First-principles data

| crystal | symmetry | method | result |
|---|---|---|---|
| ThSe2Cl2 | C2/m | HSE | computed Eg (1L) 2.94 eV |
| ScPSe2S2 | P-1 | HSE | computed Eg (1L) 2.43 eV |
| Gd(NO3)(OH)2 | P21 | r2SCAN+rVV10 | computed Eg (1L) 4.39 eV; computed minimum direct band gap of the monolayer 4.39 eV |
| VSe2 | P-6m2 | HSE | computed Eg (1L) 0.89 eV |
| iron oxychloride (FeOCl) | Pmmn | HSE | computed Eg (1L) 2.98 eV |
| Zr3TeCl7 | P3m1 | HSE | computed Eg (1L) 0.62 eV |
| LaPuO2I2 | P4mm | r2SCAN+rVV10 | computed Eg (1L) 0.48 eV; computed minimum direct band gap of the monolayer 0.49 eV; computed Eg (monolayer, with SOC) 0.44 eV |
| PbAc2Br2 | R-3m | HSE | computed Eg (1L) 0.82 eV |
| SrSn3I8 | R-3m | HSE | computed Eg (1L) 2.90 eV |
| PtAuTe3 | P21/m | r2SCAN+rVV10 | computed Eg (1L) 0.00 eV |
| InSeBr | C2/m | HSE | computed Eg (1L) 3.21 eV |
| SbAsSe3 | P21/m | HSE | computed Eg (1L) 1.02 eV |
| Mn2BrCl3 | C2/m | HSE | computed Eg (1L) 4.31 eV |
| ScPSe3S | P-1 | r2SCAN+rVV10 | computed Eg (1L) 1.64 eV; computed minimum direct band gap of the monolayer 1.76 eV |
| SnO | Cmce | r2SCAN+rVV10 | computed Eg (1L) 2.50 eV; computed minimum direct band gap of the monolayer 2.75 eV; computed Eg (monolayer, with SOC) 2.49 eV |